Calculations on hole transport in trirutile Li2TiF6 with r2SCAN + spin-orbit coupling yield a thermopower at 300 K for a doping level of 1e+18 cm⁻³ of 661 μV K⁻¹, a thermopower at 300 K for a doping level of 1e+19 cm⁻³ of 462 μV K⁻¹, a thermopower at 300 K for a doping level of 1e+20 cm⁻³ of 267 μV K⁻¹ and a thermopower at 300 K for a doping level of 1e+21 cm⁻³ of 99 μV K⁻¹. Calculations on the (010) surface of Cu3Nb2O8 (P-1) (4.8 Å film) with r²SCAN (remark: not the ground state) yield a surface energy per unit area of 1.39 J/m2.